HSE06 predicts that CaSbO2At (space group No. 63) has a calculated VBM–CBM gap of 3.05 eV.
HSE06 predicts that Ce2HfZrN4 (space group No. 10) has a calculated VBM–CBM gap of 0.00 eV.
HSE06 gives Ca4CrN4 (space group No. 2) a calculated VBM–CBM gap of 1.45 eV.
HSE06 predicts that K3Na2AgTe3 (space group Amm2) has a calculated VBM–CBM gap of 1.93 eV.
HSE06 predicts that AuPaBr6 (space group No. 2) has a calculated VBM–CBM gap of 2.71 eV.
PBEsol+D3 gives Rb2CdGeSe4 (space group No. 121) (in the K2CdGeSe4 lattice) a calculated VBM–CBM gap of 1.72 eV.
HSE06 gives BaZnAlF7 (space group No. 15) a calculated VBM–CBM gap of 7.99 eV.
HSE06+D3 predicts that BiSbS3 (space group No. 12) has a calculated VBM–CBM gap of 1.60 eV.
HSE06 gives ReTe2 (rhenium ditelluride) (space group No. 2) a calculated VBM–CBM gap of 0.88 eV.
r2SCAN gives ordered Mg0.25Zn0.75Se (space group No. 215) a calculated VBM–CBM gap of 2.13 eV.
HSE06 predicts that AgCu5 (space group No. 123) (under 5 GPa) has a calculated VBM–CBM gap of 0.00 eV.
PBEsol predicts that Na2CaO2 (space group No. 164) has a calculated VBM–CBM gap of 2.72 eV.
HSEsol gives Mn2CoRhZn4 (space group No. 123) (m/n superlattice, m = 2, n = 2) a calculated VBM–CBM gap of 0.00 eV.
HSE06 gives Cs2AgLuBr6 (space group No. 225) a calculated VBM–CBM gap of 4.38 eV.
HSE06 predicts that Fr3CuAg2Sb2 (space group C2/m) has a calculated VBM–CBM gap of 1.72 eV.
r2SCAN predicts that Sc3AsTe (space group No. 11) has a calculated VBM–CBM gap of 0.00 eV.
HSE06 predicts that Cd2ZnTe3 (space group Cc) has a calculated VBM–CBM gap of 1.76 eV.
HSE06 predicts that MnTl2SnPo4 (space group No. 121) has a calculated VBM–CBM gap of 0.48 eV.
r2SCAN gives La7Y (space group P-6m2) a calculated VBM–CBM gap of 0.00 eV.
GW (G0W0 from r2SCAN) gives PbZrO3 (space group Ima2) a calculated VBM–CBM gap of 2.40 eV.
HSE06 gives In2B2N3As (space group No. 160) a calculated VBM–CBM gap of 0.00 eV.
sX-LDA gives Si2CGe (space group No. 42) a calculated VBM–CBM gap of 0.00 eV.
HSE06 predicts that Sr3Ca5N4F4 (space group No. 8) has a calculated VBM–CBM gap of 2.69 eV.
HSE06 gives SrPb6Cu2S8 (space group No. 21) a calculated VBM–CBM gap of 1.27 eV.